TaMo2B2 (#127), +2.4% biaxial strain in the (001) plane; MVS; calculated band gap: 0.0 eV
Hf3ZrO8 (P-1), Zr vacancy, in the growth that favours it most; r²SCAN with HSE06 band edges (remark: further charges may be stable); formation energy with Fermi level in mid gap: 2.84 eV
Ir2RhSe8 (P-1); PET-OMAD-S (machine-learned potential); formation energy: -0.4 eV per atom
KNaTe (#62), potassium-site strontium; r²SCAN+rVV10 with HSE06 band edges (remark: further charges may be stable); transition level above valence band (+1/0): 2.84 eV; transition level below conduction band (+1/0): 0.06 eV
SrNiZr2N4 (#63); DFT (r2SCAN); quadrupole coupling size (Ni): 17.0 MHz; highest NQR line (Ni): 8.51 MHz; field gradient Vzz (Zr): 2.48 ×10²¹ V/m²; field gradient's asymmetry (Zr): 0.28; quadrupole coupling size (Zr): 10.5 MHz; highest NQR line (Zr): 3.12 MHz
Y2InGe2 (#127); DFT (r2SCAN); volume: 23 Å³ per atom
crystalline Ni3W/a-ZrO2 stack, with 4.5 O/nm² at the interface; r²SCAN with HSE06 band edges (remark: a learned potential made the glass; doubtful); hole barrier: 3.213 eV
rock-salt titanium(IV) carbide (#225), +1.5% uniaxial strain along [001]; DFT (r2SCAN); resistivity at 300 K: 12 μΩ cm [measured: unstrained TiC (cubic, Fm-3m): resistivity 52.5 μΩ cm]
ScIr2Si (#63); DFT (r2SCAN); mean Bader charge (Sc): 1.66 e; mean Bader charge (Ir): -1.31 e; mean Bader charge (Si): 0.96 e
ScCoAl (Pnma); DFT (r2SCAN); mean Bader basin volume (Sc): 11.1 Å³; mean Bader basin volume (Co): 25.0 Å³; mean Bader basin volume (Al): 10.7 Å³
Li3Y3ZrSe8 (#166); DFT (r2SCAN); energy above hull: 4 meV/atom; cohesive energy: 4.75 eV/atom; density: 4.61 g/cm³
BiRhTi4Sn14O40 (#2); r²SCANh; calculated band gap with spin-orbit coupling: 1.87 eV; density: 6.67 g/cm³; energy above competing phases: 36 meV/atom